DFT results

Within revPBE+U, La2Ru3Fe3Si4 [P2/m, #10] (remark: another spin order may be lower) is found to have a magnetic moment per formula unit of 4.04 μB. Within rMS-RPBEl, Fe2Ru9Zn [P4/mmm, #123] (remark: another spin order may be lower) is found to have a magnetic moment per formula unit of 2.06 μB. Within r²SCAN, Mn5FeC3 [Cm] is found to have a total spin moment per formula unit of 14.82 μB. PbMnO(BO3) [Pnma, #62] was studied in r²SCAN+U, where its magnetic moment equals 4.00 μB per formula unit. Within HSE, AgInW2O8 [P2/c, #13] is found to have a total magnetic moment of 0.00 μB/formula unit. YNi2B2C [I4/mmm] was studied in GGA-PBEsol, where its magnetic moment equals 0.00 μB per formula unit. Within r²SCAN, NaBe2BO4 [I-42m] is found to have a magnetic moment per formula unit of 0.00 μB. Within r²SCAN, Sr2NiRh [R3m] (remark: the magnetic order is undecided) is found to have a total spin moment of 0.00 μB per formula unit.